DFT results

| Formula | Space group | Method | Unit cell volume (4 atoms) [Å³] |
|---|---|---|---|
| HfZrZn2 | P4mm | DFT-LDA | 67.10 |